Calculated properties

Q: What does r2SCAN, harmonic, at constant volume give for F8ISc3 (P4/mmm)?
A: The r2SCAN harmonic phonon heat capacity at 298 K is 256 J/(mol K).

Task: estimate the PBEsol result for zincblende TeZn.
Answer: αV/3 (300 K) 7.788 ×10⁻⁶ K⁻¹, mean Gruneisen parameter ⟨γ⟩ (300 K) 0.847, Cp at 300 K 48.30 J/(mol K) and absolute entropy at 298.15 K 81.46 J/(mol K)
In experiments on TeZn (F-43m), the linear thermal expansion coefficient is 8.2 10⁻⁶/K (300 K), the Grüneisen parameter is 0.07 (zincblende, low-temperature limit, from thermal expansion), the heat capacity is 49.7 J/(mol K) (zincblende, 298 K) and the standard entropy is 79 J/(mol K) (zincblende, 298 K).

Q: What does PET-OMAD-S (machine-learned potential) give for AlCoCu2 (P4/mmm)?
A: The wavenumber of the lowest-lying optical phonon at the Brillouin zone centre (negative if imaginary) is 180.0 cm^-1, the αV/3 (300 K) is 11.85 ×10⁻⁶ K⁻¹, the mean Gruneisen parameter ⟨γ⟩ (300 K) is 1.786, the Cp at 300 K is 92.60 J/(mol K) and the absolute entropy at 298.15 K is 108.00 J/(mol K).

Task: estimate the r2SCAN+rVV10, harmonic result for BF4Li (I4_1/amd) (element: Li).
Answer: r2SCAN first phonon gap ω_top/ω_bottom (no gap = 1) 1.17, phonon zero-point energy computed with the r2SCAN functional 80.4 meV/atom, r2SCAN vibrational entropy at 298 K 119.4 J/(mol K), r2SCAN harmonic phonon heat capacity at 298 K 105.0 J/(mol K), average vibrational frequency of Li (r2SCAN) 226 cm^-1 and 1D u_rms(Li) at 298 K (r2SCAN) 0.183 Å